Calculated properties

With r2SCAN, we obtain for Ni2AlSi3 in Pn-3m, #224 a cell volume V (12 atoms) of 158.9 Å³ and a volume per atom of 13.24 Å³. Calculations on Sc4As3Te in Cmmm, #65 with PET-MAD-S 1.6 (machine-learned potential) yield a cell volume V (16 atoms) of 347.2 Å³. With r2SCAN+rVV10, we obtain for Y4Fe4InGa in C2/m, #12 a cell volume V of 395.2 Å³, a number of formula units Z of 2 and a volume per atom of 19.76 Å³. With r2SCAN+rVV10, we obtain for RbTlHg2Cl8 in P-1, #2 a cell volume V (Z = 1) of 346.3 Å³. Calculations on InWO4F in C2/c, #15 with r2SCAN yield a cell volume V (Z = 4) of 456.7 Å³. With r2SCAN, we obtain for Zr3PtPdNiCd3 in P-62m, #189 a cell volume V (Z = 2) of 334.1 Å³. Calculations on Hf2Zr3MoN6 in Cm, #8 with PBE yield a cell volume V (Z = 2) of 278.6 Å³ and a volume per atom of 11.61 Å³. With PBE, we obtain for Cd2CrO4 in I4/mmm, #139 a cell volume V (Z = 2) of 167.0 Å³ and a volume per atom of 11.93 Å³. With r2SCAN, we obtain for WC-type niobium nitride a cell volume V (Z = 1) of 21.72 Å³. With r2SCAN, we obtain for LaCu4P3 in P4/nmm a cell volume V (Z = 2) of 245.9 Å³. With HSE06, we obtain for Cd2SiS4 in I-42m, #121 a cell volume V (Z = 2) of 350.3 Å³. Calculations on Zn3SO2 in Cmc21, #36 with MACE-MPA-0 (machine-learned potential) yield a cell volume V of 347.3 Å³ and a number of atoms in the cell of 24.